Calculated properties

HSE06 gives Ta (Cccm) a unit cell volume (12 atoms) of 222.2 Å³.

r2SCAN+rVV10 predicts that β-YDS (#12) has a unit-cell volume (22 atoms) of 284.7 Å³ and a volume per atom of 12.94 Å³.

GGA-PBEsol predicts that InAl2N3 (P3m1) has a unit cell volume of 72.39 Å³, a number of formula units Z of 1 and a volume per atom of 12.07 Å³.

GGA-PBEsol predicts that Ni5Cu2Au2 (#71) has a unit cell volume of 217.7 Å³, a number of atoms in the cell of 18 and a volume per atom of 12.09 Å³.

r²SCAN gives Y2Ge2O7 (P-1) a unit cell volume of 564.5 Å³ and a number of formula units Z of 4.

r²SCAN gives zinc blende SiGe (#216) a unit-cell volume (8 atoms) of 171.3 Å³.

PET-OMat-S (machine-learned potential) predicts that Cs2YbCl4 (#139) has a unit cell volume (Z = 2) of 490.8 Å³.

PET-OMat-S (machine-learned potential) predicts that Ti6C5N (#12) has a unit-cell volume (24 atoms) of 242.0 Å³ and a volume per atom of 10.08 Å³.

HSE06 gives CuPt-ordered GaAlAs2 a unit cell volume (hexagonal axes) of 275.2 Å³ and a number of formula units Z of 3.

rMS-RPBEl predicts that MnP-type platinum monogermanide (#62) has a unit cell volume of 129.8 Å³ and a number of atoms in the cell of 8.

r²SCAN gives AuSb9 (#160) a volume of the conventional unit cell (hexagonal axes, 30 atoms) of 867.6 Å³.

r²SCAN predicts that La3InSn3 (#12) has a unit cell volume of 862.7 Å³ and a number of atoms in the cell of 28.